{"formula": "tetragonal ErCr4Al8", "sg": "I4/mmm", "xc": "Meep, on r2SCAN", "193 nm extinction ratio as a wire-grid polarizer [dB]": 17.5, "wire-grid polarizer transmittance at 193 nm [%]": 34}